Compound  Symmetry  System  Theory  Remark  Result  expt.
SnCu3O4  Pc  -  PBEsol+DMFT  -  electronic specific-heat coefficient γ 31.872 mJ/(mol K²)  -
hexagonal Hf₆Sn₂Ge  P-62m  -  DFT (r2SCAN)  -  energy above the convex hull 0.0 meV per atom; cohesive energy (E_coh) 5.92 eV/atom; total DOS at the Fermi energy 0.33 per eV per atom; unrenormalized Sommerfeld coefficient γ0 7.02 mJ/(mol K²); ρ_calc 12.06 g cm⁻³; SOC-corrected formation energy -0.521 eV/atom  -
Ti2GaN  P63/mmc  -  PBEsol+DMFT  -  electronic specific-heat coefficient γ 4.960 mJ/(mol K²)  -
triclinic ScPSe₂S₂  P-1  -  r2SCAN+rVV10  -  entropy of lattice vibrations at 50 K 21.6 J/(mol K); entropy of lattice vibrations at 100 K 60.6 J/(mol K); entropy of lattice vibrations at 200 K 128.4 J/(mol K); entropy of lattice vibrations at 298 K 178.2 J/(mol K); entropy of lattice vibrations at 600 K 276.0 J/(mol K); entropy of lattice vibrations at 1000 K 350.4 J/(mol K)  -
trigonal La₁₄Co₃Au₆  P3m1  -  DFT (r2SCAN)  -  energy above the convex hull 53 meV per atom; cohesive energy (E_coh) 4.36 eV/atom; total DOS at the Fermi energy 1.02 per eV per atom; unrenormalized Sommerfeld coefficient γ0 55.2 mJ/(mol K²); ρ_calc 8.08 g cm⁻³; SOC-corrected formation energy -0.476 eV/atom  -
hexagonal Sr₂Mg₁₇  P6₃/mmc  -  DFT (r2SCAN)  -  energy above the convex hull 0.0 meV per atom; cohesive energy (E_coh) 1.77 eV/atom; total DOS at the Fermi energy 0.45 per eV per atom; unrenormalized Sommerfeld coefficient γ0 20.3 mJ/(mol K²); ρ_calc 2.00 g cm⁻³  -
β-MoB  Cmcm  -  PBEsol+DMFT  -  electronic specific-heat coefficient γ 2.302 mJ/(mol K²)  MoB (phase not stated): Sommerfeld coefficient 2.32 mJ/(mol K²)
tetragonal AuInTe₂  I-42m  -  r2SCAN+rVV10  -  molar heat capacity at constant volume at 50 K 55.2 J/(mol K); molar heat capacity at constant volume at 100 K 81.2 J/(mol K); molar heat capacity at constant volume at 200 K 94.4 J/(mol K); molar heat capacity at constant volume at 298 K 97.2 J/(mol K); molar heat capacity at constant volume at 600 K 99.2 J/(mol K); molar heat capacity at constant volume at 1000 K 99.6 J/(mol K)  -
monoclinic Cs₃Ce₂ThTe₆  C2/m  -  r2SCAN+rVV10  -  energy above the convex hull 6 meV per atom; cohesive energy (E_coh) 4.29 eV/atom; total DOS at the Fermi energy 0.76 per eV per atom; unrenormalized Sommerfeld coefficient γ0 21.4 mJ/(mol K²); ρ_calc 5.58 g cm⁻³; SOC-corrected formation energy -1.580 eV/atom  -
monoclinic RbFeS₂  C2/c  -  r2SCAN+rVV10  -  molar heat capacity at constant volume at 50 K 35.2 J/(mol K); molar heat capacity at constant volume at 100 K 60.0 J/(mol K); molar heat capacity at constant volume at 200 K 83.2 J/(mol K); molar heat capacity at constant volume at 298 K 91.2 J/(mol K); molar heat capacity at constant volume at 600 K 97.6 J/(mol K); molar heat capacity at constant volume at 1000 K 98.8 J/(mol K)  -
CaPdZn3  Cmcm  -  DFT (r2SCAN)  -  energy above the convex hull 94 meV per atom; cohesive energy (E_coh) 2.50 eV/atom; total DOS at the Fermi energy 0.48 per eV per atom; unrenormalized Sommerfeld coefficient γ0 5.60 mJ/(mol K²); ρ_calc 6.21 g cm⁻³  -
cubic ScCoIrAl  F-43m  -  DFT (r2SCAN)  -  energy above the convex hull 51 meV per atom; cohesive energy (E_coh) 5.65 eV/atom; total DOS at the Fermi energy 0.10 per eV per atom; unrenormalized Sommerfeld coefficient γ0 0.96 mJ/(mol K²); ρ_calc 9.39 g cm⁻³; SOC-corrected formation energy -0.768 eV/atom  -
tetragonal NaMgZnF₆  P4₂nm  -  DFT (r2SCAN)  -  energy above the convex hull 68 meV per atom; cohesive energy (E_coh) 3.82 eV/atom; total DOS at the Fermi energy 0.77 per eV per atom; unrenormalized Sommerfeld coefficient γ0 16.38 mJ/(mol K²); ρ_calc 3.53 g cm⁻³  -
monoclinic CaPt₂Ge₂  C2/m  -  DFT (r2SCAN)  -  energy above the convex hull 23 meV per atom; cohesive energy (E_coh) 5.06 eV/atom; total DOS at the Fermi energy 0.30 per eV per atom; unrenormalized Sommerfeld coefficient γ0 3.50 mJ/(mol K²); ρ_calc 10.01 g cm⁻³; SOC-corrected formation energy -0.801 eV/atom  -
monoclinic PdPt₆Zn₂  C2/m  -  DFT (r2SCAN)  -  energy above the convex hull 63 meV per atom; cohesive energy (E_coh) 4.84 eV/atom; total DOS at the Fermi energy 0.88 per eV per atom; unrenormalized Sommerfeld coefficient γ0 18.63 mJ/(mol K²); ρ_calc 17.47 g cm⁻³; SOC-corrected formation energy -0.259 eV/atom  -
BaAg2GaAl  Imm2  -  DFT (r2SCAN)  -  energy above the convex hull 56 meV per atom; cohesive energy (E_coh) 3.14 eV/atom; total DOS at the Fermi energy 0.33 per eV per atom; unrenormalized Sommerfeld coefficient γ0 3.95 mJ/(mol K²); ρ_calc 6.32 g cm⁻³  -
hexagonal Ca₃MoN₃  P6₃/m  -  DFT (r2SCAN)  -  energy above the convex hull 66 meV per atom; cohesive energy (E_coh) 4.75 eV/atom; total DOS at the Fermi energy 0.30 per eV per atom; unrenormalized Sommerfeld coefficient γ0 4.97 mJ/(mol K²); ρ_calc 3.48 g cm⁻³  -
orthorhombic LaCu₆Au₆  Immm  -  DFT (r2SCAN)  -  energy above the convex hull 21 meV per atom; cohesive energy (E_coh) 3.94 eV/atom; total DOS at the Fermi energy 0.31 per eV per atom; unrenormalized Sommerfeld coefficient γ0 9.5 mJ/(mol K²); ρ_calc 13.56 g cm⁻³; SOC-corrected formation energy -0.265 eV/atom  -
Y2Ir4ZnSi3  P-4m2  -  DFT (r2SCAN)  -  energy above the convex hull 13 meV per atom; cohesive energy (E_coh) 6.26 eV/atom; total DOS at the Fermi energy 0.65 per eV per atom; unrenormalized Sommerfeld coefficient γ0 15.3 mJ/(mol K²); ρ_calc 10.87 g cm⁻³; SOC-corrected formation energy -1.021 eV/atom  -
tetragonal Pd₂PtGa  P4/mmm  -  DFT (r2SCAN)  -  energy above the convex hull 47 meV per atom; cohesive energy (E_coh) 4.63 eV/atom; total DOS at the Fermi energy 0.90 per eV per atom; unrenormalized Sommerfeld coefficient γ0 8.48 mJ/(mol K²); ρ_calc 13.45 g cm⁻³; SOC-corrected formation energy -0.443 eV/atom  -
monoclinic Zn₂Ni₃O₈  C2/m  -  r2SCAN+U  -  molar heat capacity at constant volume at 50 K 22 J/(mol K); molar heat capacity at constant volume at 100 K 72 J/(mol K); molar heat capacity at constant volume at 200 K 165 J/(mol K); molar heat capacity at constant volume at 298 K 228 J/(mol K); molar heat capacity at constant volume at 600 K 294 J/(mol K); molar heat capacity at constant volume at 1000 K 313 J/(mol K)  -
tetragonal RhCu  P4/nmm  -  DFT (r2SCAN)  -  lowest Γ-point phonon frequency excluding acoustic modes (imaginary reported as negative) 122.5 cm-1; mean linear thermal expansivity at 300 K 10.38 10⁻⁶/K; heat-capacity-weighted average of the mode Grüneisen parameters at 300 K 2.041; heat capacity at constant pressure (300 K) 49.24 J/(mol K); entropy at 298.15 K 64.66 J/(mol K)  -
monoclinic ordered Y₃GeTe₀.₅Se₁.₅  C2/m  -  r2SCAN+rVV10  -  energy above the convex hull 31 meV per atom; cohesive energy (E_coh) 5.46 eV/atom; total DOS at the Fermi energy 0.28 per eV per atom; unrenormalized Sommerfeld coefficient γ0 3.96 mJ/(mol K²); ρ_calc 5.71 g cm⁻³; SOC-corrected formation energy -1.730 eV/atom  -
orthorhombic Ca₂Pd₂Sn  Fdd2  -  DFT (r2SCAN)  -  energy above the convex hull 0.0 meV per atom; cohesive energy (E_coh) 3.94 eV/atom; total DOS at the Fermi energy 0.20 per eV per atom; unrenormalized Sommerfeld coefficient γ0 2.40 mJ/(mol K²); ρ_calc 5.90 g cm⁻³; SOC-corrected formation energy -0.810 eV/atom  -
triclinic Zr₄Ni₂H₉  P-1  -  DFT (r2SCAN)  -  energy above the convex hull 48 meV per atom; cohesive energy (E_coh) 4.04 eV/atom; total DOS at the Fermi energy 0.30 per eV per atom; unrenormalized Sommerfeld coefficient γ0 10.5 mJ/(mol K²); ρ_calc 6.24 g cm⁻³  -
Au4BiSb  Amm2  -  DFT (r2SCAN)  -  energy above the convex hull 92 meV per atom; cohesive energy (E_coh) 3.01 eV/atom; total DOS at the Fermi energy 0.36 per eV per atom; unrenormalized Sommerfeld coefficient γ0 5.04 mJ/(mol K²); ρ_calc 13.42 g cm⁻³; SOC-corrected formation energy 0.114 eV/atom  -
orthorhombic MnRhPt₁₄  Amm2  -  DFT (r2SCAN)  -  energy above the convex hull 45 meV per atom; cohesive energy (E_coh) 5.61 eV/atom; total DOS at the Fermi energy 1.52 per eV per atom; unrenormalized Sommerfeld coefficient γ0 57.1 mJ/(mol K²); ρ_calc 19.76 g cm⁻³; SOC-corrected formation energy -0.094 eV/atom  -
rhombohedral BaIn₂P₂  R-3m  -  DFT-PBEsol  -  entropy at 298.15 K 182.20 J/(mol K)  -
monoclinic Rh₃PtCu₄  P2/m  at a pressure of 12 GPa  PBEsol+DMFT  -  electronic specific-heat coefficient γ 17.072 mJ/(mol K²)  -
orthorhombic Sm₂Te₅  Cmcm  -  r2SCAN+rVV10  4f levels left out  energy above the convex hull 1 meV per atom; total DOS at the Fermi energy 0.16 per eV per atom; unrenormalized Sommerfeld coefficient γ0 2.66 mJ/(mol K²); ρ_calc 7.34 g cm⁻³; SOC-corrected formation energy -1.274 eV/atom  -
CeNiZn  P-62m  -  DFT (r2SCAN)  -  energy above the convex hull 27 meV per atom; cohesive energy (E_coh) 3.73 eV/atom; total DOS at the Fermi energy 1.06 per eV per atom; unrenormalized Sommerfeld coefficient γ0 7.47 mJ/(mol K²); ρ_calc 8.12 g cm⁻³  -
monoclinic Ba₃Ir₂Ga  P2₁/c  -  DFT (r2SCAN)  -  energy above the convex hull 29 meV per atom; cohesive energy (E_coh) 4.25 eV/atom; total DOS at the Fermi energy 0.50 per eV per atom; unrenormalized Sommerfeld coefficient γ0 7.02 mJ/(mol K²); ρ_calc 7.43 g cm⁻³; SOC-corrected formation energy -0.371 eV/atom  -